C32H32N2O4Zn (space group C2) by hybrid DFT (HSE06) -> calculated band gap Eg 2.9 eV